Computed values

formula & method & result \\
\hline
AlGaAs (43.75% Al)/GaAsP (81.25% P) heterojunction on GaAs(001) & HSE06 + spin-orbit coupling & conduction band offset of GaAs$_{0.1875}$P$_{0.8125}$ with respect to Al$_{0.4375}$Ga$_{0.5625}$As -0.249 eV; valence band offset of Al$_{0.4375}$Ga$_{0.5625}$As with respect to GaAs$_{0.1875}$P$_{0.8125}$ -0.0337 eV; calculated band gap E$_g$ of Al$_{0.4375}$Ga$_{0.5625}$As 1.92 eV; calculated band gap E$_g$ of GaAs$_{0.1875}$P$_{0.8125}$ 1.63 eV \\
InGaP (62.5% In)/InAlP (56.25% In) heterojunction on InP(110) & HSE06 + spin-orbit coupling & conduction band offset of In$_{0.5625}$Al$_{0.4375}$P with respect to In$_{0.625}$Ga$_{0.375}$P 0.405 eV; valence band offset of In$_{0.625}$Ga$_{0.375}$P with respect to In$_{0.5625}$Al$_{0.4375}$P 0.199 eV; calculated band gap E$_g$ of In$_{0.625}$Ga$_{0.375}$P 1.205 eV; calculated band gap E$_g$ of In$_{0.5625}$Al$_{0.4375}$P 1.809 eV \\
Hg0.625Zn0.375Se/Hg0.4375Mg0.5625Se on InP(001) & HSE06 + spin-orbit coupling & conduction band offset of Hg$_{0.4375}$Mg$_{0.5625}$Se with respect to Hg$_{0.625}$Zn$_{0.375}$Se 0.591 eV; valence band offset of Hg$_{0.625}$Zn$_{0.375}$Se with respect to Hg$_{0.4375}$Mg$_{0.5625}$Se 0.437 eV; calculated band gap E$_g$ of Hg$_{0.625}$Zn$_{0.375}$Se 0.507 eV; calculated band gap E$_g$ of Hg$_{0.4375}$Mg$_{0.5625}$Se 1.535 eV \\
In0.625Ga0.375As/In0.4375Al0.5625As0.75P0.25 on InP(001) & HSE06 + spin-orbit coupling & conduction band offset of In$_{0.4375}$Al$_{0.5625}$As$_{0.75}$P$_{0.25}$ with respect to In$_{0.625}$Ga$_{0.375}$As 0.775 eV; valence band offset of In$_{0.625}$Ga$_{0.375}$As with respect to In$_{0.4375}$Al$_{0.5625}$As$_{0.75}$P$_{0.25}$ 0.359 eV; calculated band gap E$_g$ of In$_{0.625}$Ga$_{0.375}$As 0.536 eV; calculated band gap E$_g$ of In$_{0.4375}$Al$_{0.5625}$As$_{0.75}$P$_{0.25}$ 1.67 eV \\